With PW91, we obtain for trigonal GaAlNSb [P3m1, no. 156] a unit cell volume of 79.67 Å³, a number of atoms in the cell of 4 and a volume per atom of 19.92 Å³. Calculations on cubic LaH2 with r2SCAN yield a unit cell volume of 181.9 Å³ and a number of atoms in the cell of 12. With r2SCAN, we obtain for monoclinic Lu2AuZn [Pm, no. 6] a unit cell volume (Z = 1) of 86.90 Å³. With WC, we obtain for trigonal ordered Sn0.5Si0.5O2 [P-3m1, no. 164] a unit cell volume (12 atoms) of 270.9 Å³ and a volume per atom of 22.57 Å³.